| formula | space group | method | result |
|---|---|---|---|
| ZnGa8As9 | I-4m2 | DFT-r2SCAN | total magnetic moment 0.00 μB per formula unit |
| CsOsTeO6 | Imma | r2SCAN+rVV10 | net moment 0.00 μB/formula unit |
| Ti3Os2Cu3 | P4/mmm | DFT-PBE | net moment 0.00 μB/formula unit |
| Rh2TlAs2 | I4/mmm | DFT-PBEsol | magnetic moment per formula unit 0.00 μB |